Task: estimate the hybrid DFT (HSE06) result for LaVO<sub>2</sub>(IO<sub>3</sub>)<sub>4</sub>·H<sub>2</sub>O (space group P2<sub>1</sub>).
Answer: computed band gap 4.40 eV

Task: estimate the PBE0-1/3 result for Sr<sub>2</sub>UCdO<sub>6</sub> (space group Fm-3m).
Answer: computed band gap 5.39 eV

Task: estimate the DFT (r2SCAN) result for Lu<sub>2</sub>NS (space group P6<sub>3</sub>/mmc).
Answer: computed band gap 0.00 eV

Q: What does hybrid DFT (HSE06) give for MgFe<sub>3</sub>(P<sub>2</sub>O<sub>7</sub>)<sub>2</sub> (space group P2<sub>1</sub>/c)?
A: The computed band gap is 3.56 eV.

Q: What does hybrid DFT (HSE06) give for ThNpS<sub>3</sub> (space group Pnma)?
A: The computed band gap is 0.18 eV.

Task: estimate the r²SCAN+SOC result for a (111)-oriented surface of Ti<sub>3</sub>Te (space group Pm-3m) (7.1 Å thick film).
Answer: computed band gap 0.00 eV

Q: What does evGW0@PBEsol give for AlIn2B2As5 (space group Cm)?
A: The computed band gap is 0.81 eV.

Task: estimate the DFT (r2SCAN) result for CaMnN<sub>3</sub> (space group Cmcm).
Answer: computed band gap 0.00 eV